Calculated properties

crystal & space group & system & experiment & method & remark & result \\
\hline
Ag2O4Ru & #12 & - & - & DFT-r2SCAN & - & EFG tensor eigenvalue V_zz for Ag -10.6 ×10²¹ V/m²; asymmetry parameter η of the Ag EFG tensor 0.33; EFG tensor eigenvalue V_zz for Ru 7.18 ×10²¹ V/m²; asymmetry parameter η of the Ru EFG tensor 0.82; Ru NQCC (absolute value) 79.9 MHz; max. NQR freq. (Ru) 21.8 MHz \\
KCu4AsS4 & P21 & self-trapped hole & - & DFT-r2SCAN & no self-trapped carrier was found & polaron stabilization energy 0.00 eV \\
CuGe2LaPd & #129 & - & - & DFT-r2SCAN & - & N(E_F) 0.36 per eV per atom \\
Ag5Ti & #65 & - & - & DFT-r2SCAN & - & net spin moment 0.27 μB/atom \\
BaMg2P2 & #164 & La_Ba & - & r2SCAN+rVV10 with HSE06 band edges & - & (+/0) level relative to the valence band maximum 1.76 eV; (+/0) level's depth below the conduction band minimum 0.03 eV \\
HfPd2Ni & I4/mmm & - & - & PET-OMat-S (machine-learned potential) & - & Voigt–Reuss–Hill shear modulus 70.81 GPa; Hill-averaged Young's modulus 186.9 GPa; elastic tensor component C11 227.4 GPa; elastic tensor component C12 147.9 GPa; elastic tensor component C13 139.7 GPa; elastic tensor component C33 249.8 GPa \\
CdIn4Sb4Se & #160 & - & - & r2SCAN+rVV10 & - & average on-site force constant of Cd 63 N/m; average on-site force constant of In 119 N/m; average on-site force constant of Sb 135 N/m; average on-site force constant of Se 90 N/m \\
wattersite (CrHg5O6) & - & - & density = 8.91 g/cm³ (wattersite) & r2SCAN+U & - & distance to the convex hull 0.0 meV per atom; density 8.75 g cm⁻³; energy of formation including the spin-orbit interaction -0.859 eV atom⁻¹ \\
2H-AlN & - & Ce_Al, growth conditions most conducive to defect formation & - & r2SCAN with HSE06 band edges & - & defect formation energy at mid-gap 3.03 eV \\
Ca2O6VW & #87 & - & - & r2SCAN+U & - & volume per atom 11.6 Å³ per atom \\
BaHo2O4 & Pnma & - & - & DFT-r2SCAN & - & frequency of the most intense IR-active phonon 251 cm-1; highest infrared intensity among the vibrational modes 1931 km/mol; total infrared intensity 5558 km/mol; wavenumber of the highest-lying longitudinal polar phonon 582 cm-1 \\
CsLiMnSe2 & #119 & - & - & DFT-r2SCAN & - & Néel temperature T_N 158 K; molecular-field ordering temperature 377 K; Curie–Weiss temperature -361 K; energy width of the spin-wave spectrum 42 meV; maximum spin wave speed c_max 18 km/s; lowest magnon velocity 0.84 km/s \\
cubic Cs2TeCl6 (110) grown on tetragonal HfO2 (100), coincidence cell 3 & - & - & - & r2SCAN+rVV10 with HSE06 band edges & - & VBM of Cs2TeCl6 relative to HfO2 0.378 eV; CBM of Cs2TeCl6 relative to HfO2 -2.74 eV \\
AgIn8Bi2 & C2/m & - & - & DFT-r2SCAN & - & bismuth 6s occupation number per atom 1.7; occupied Bi 6s band center relative to the Fermi level -10.67 eV; bismuth 6p occupation number per atom 3.1; occupied Bi 6p band center relative to the Fermi level -2.72 eV \\
PTe4Y5 & #139 & - & - & r2SCAN+rVV10 & - & d_NN(Y–P) 2.67 angstrom; d_NN(Y–Te) 3.03 angstrom \\
Mn3OF8 & Cc & - & - & r2SCAN+U & - & magnetic Curie temperature 129 K; molecular-field ordering temperature 215 K; Curie–Weiss temperature 210 K; energy width of the spin-wave spectrum 59 meV; D_sw 48 meV Å²; micromagnetic exchange constant 1.5 pJ/m \\
C6NbTi5 & #164 & - & - & DFT-HSE06 & - & K_0 285 GPa \\
CsKIn2Sb8 & P2 & temperature: 600, carriers: electrons, doping: 19 & - & strained cells' stresses (r2SCAN+rVV10) & - & longitudinal elastic stiffness given to AMSET 30 GPa \\
α-cristobalite GaO4P & - & at T = 300 K & - & DFT-r2SCAN & - & phonon frequency at which cumulative κ_lat reaches 50% of the total 51 cm-1 \\
Sc2TeSe2 & Immm & at 300 K & - & r2SCAN+rVV10 & - & phonon frequency at which cumulative κ_lat reaches 50% of the total 54 cm-1; phonon frequency at which cumulative κ_lat reaches 90% of the total 150 cm-1 \\
NbOCl3 & P-421m & - & - & DFT-HSE06 & - & high-frequency dielectric constant ε_∞ 3.67; index of refraction 1.91; refractive index anisotropy (Δn) 0.058; reflectance in the transparent region below the gap 0.098; electronic contribution to the polarizability 12.8 Å³ per formula unit \\
Cs7SbH2Br2 & Imm2 & - & - & r2SCAN+rVV10 & - & cesium 5p occupation number per atom 6.0; occupied Cs 5p band center relative to the valence band maximum -10.10 eV; antimony 5s occupation number per atom 1.8; occupied Sb 5s band center relative to the valence band maximum -7.20 eV; antimony 5p occupation number per atom 4.7; occupied Sb 5p band center relative to the valence band maximum -0.36 eV \\
C3Nb2Si3Ta4 & #15 & - & - & DFT-r2SCAN & - & tantalum 5d occupation number per atom 4.0; occupied Ta 5d band center relative to the Fermi level -3.77 eV; niobium 4d occupation number per atom 4.2; occupied Nb 4d band center relative to the Fermi level -3.54 eV; silicon 3p occupation number per atom 2.8; occupied Si 3p band center relative to the Fermi level -3.54 eV \\
CdClIO2PbSr & #8 & - & - & MACE-MPA-0 (machine-learned potential) & - & lowest zone-center optical phonon frequency (negative if imaginary) 51.37 cm-1 \\
SSeTeZr & #11 & - & - & r2SCAN+rVV10 & - & plasma energy ħω_p 0.81 eV; rms Fermi velocity ⟨v_F²⟩^(1/2) 3.24 ×10⁵ m/s; product of electrical resistivity ρ and carrier mean free path λ 295 ×10⁻¹⁶ Ω m²; smallest principal plasma frequency 0.34 eV; largest intraband plasma frequency 1.17 eV; ρλ product along the best axis 203 ×10⁻¹⁶ Ω m² \\
Al2Se4Zn & #121 & (110)-plane biaxial strain: -2% & - & DFT-r2SCAN & - & lowest zone-center optical phonon frequency (negative if imaginary) 91.58 cm-1 \\
1L-PbI2/NbSe2 & - & - & - & r2SCAN+rVV10 & - & W_ad (unrelaxed) 0.205 J/m²; vertical separation d_z at the interface 3.536 angstrom; work function Φ of the contact 5.799 eV; change in vacuum level upon adsorption of the 2D material -0.163 eV \\
NbNi4Pd & #216 & - & - & DFT-r2SCAN & - & molecular-field ordering temperature 91 K; Curie–Weiss temperature 91 K; energy width of the spin-wave spectrum 315 meV \\
Na2PaS3 & #12 & - & - & DFT-r2SCAN & - & theoretical energy band gap 0.84 eV \\
GaO5V2 & #15 & at T = 300 K & - & r2SCAN+U & - & κ_L,a 4.5 W/m·K; b-axis lattice thermal conductivity 3.9 W/m·K; κ_L along c 3.1 W/m·K \\
BaZnAs2O7 & P21/c & - & - & DFT-r2SCAN & - & theoretical energy band gap 3.81 eV \\
BBaF5 & #31 & - & - & DFT-r2SCAN & - & Raman shift of the strongest line 787 cm-1; strongest Raman peak area as % of total spectral area 20; differential Raman cross section per unit volume of the strongest line 9.8 ×10⁻⁹ per cm per sr; sum of the scattering efficiencies of all Raman lines 50 ×10⁻⁹ per cm per sr; mean optical dielectric constant 2.14 \\